DFT results

## Au13 Zn3 [P4mm]
r2SCAN meta-GGA results
interband ε2 (0.5 eV): 121
interband ε2 (0.75 eV): 90
interband ε2 (1 eV): 35
interband ε2 (1.25 eV): 17
interband ε2 (1.5 eV): 8.7
interband ε2 (2 eV): 3.8

## Lu3C2H [Immm]
r2SCAN meta-GGA results
interband ε2 (3 eV): 8.9
interband ε2 (5 eV): 5.3